Simulation summary

La2Au4InSn3 (P-4m2) was studied in DFT (r2SCAN), where its width of the hyperbolic frequency range equals 0.00 eV and its mean imaginary part of the interband dielectric function from 800 to 2500 nm equals 25.
triclinic PuCs3S3 (P-1) was studied in r2SCAN+rVV10, where its energy above the convex hull equals 99 meV/atom, its atomisation energy per atom equals 3.75 eV atom⁻¹, its density equals 4.33 g/cm3 and its formation energy per atom including spin-orbit coupling equals -1.562 eV atom⁻¹.
F on Se's site in Cu2CdSnTeSe3 (Cm) (site 2a at 0.88 0 0.77) was studied in r2SCAN+rVV10 with HSE06 band edges, where its transition level (+1/-1) above Ev equals 0.39 eV and its transition level (+1/-1) below Ec equals 0.20 eV.
Within r2SCAN+U, 6H-WCr2Ba3O9 (P63/mmc) is found to have a dNN(W–O) of 1.93 Å, a dNN(Cr–O) of 1.95 Å and a dNN(Ba–O) of 2.76 Å.
tetragonal Zn5TeSe4 (I-4m2) was studied in r2SCAN+SOC, where its intrinsic electron or hole concentration at 900 K equals 3.9e+15 cm⁻³.
NiSnF4 (P-1) was studied in r2SCAN+U, where its magnetization M equals 0.0 Bohr magnetons per atom.
tetragonal Sn2AuAgBa (I-4m2) was studied in DFT (r2SCAN), where its bare Drude plasma energy equals 5.05 eV, its smallest eigenvalue of the unscreened plasma frequency tensor equals 4.74 eV, its lowest plasmon energy ħω_pl equals 10.33 eV, its solar absorptivity of the opaque material equals 45 %, its T_lum (film thickness 10 nm) equals 27 % and its width of the hyperbolic frequency range equals 0.00 eV.
A neutral Mo monovacancy (site 2 of 3) in monoclinic Mo5V4 (C2/m) (simulation box of 36 atoms) was studied in DFT (r2SCAN), where its average outward displacement of the defect's nearest neighbors equals -0.053 Å and its maximum host-atom displacement Δr_max equals 0.080 Å.
orthorhombic CH5BN2S (Pnma) was studied in r2SCAN+rVV10, where its hole mass along the b-axis equals 1.8 m_0, its c-axis hole effective mass equals 4.4 m_0 and its m*h,a equals 7.9 m_0.
Within DFT (r2SCAN), orthorhombic Ga5PtIrLa (Imm2) is found to have a DOS at the Fermi level (SOC included) of 0.31 per eV per atom.
cubic Ti3Sb (Pm-3m) was studied in DFT (r2SCAN), where its dNN(Ti–Sb) equals 2.94 Å and its NN Ti–Ti separation equals 2.94 Å.
Within PBEsol+SOC, trigonal Nb2CTeS (P3m1) is found to have an a-axis resistivity at 300 K of 74 μΩ cm and a c-axis resistivity at 300 K of 380 μΩ cm.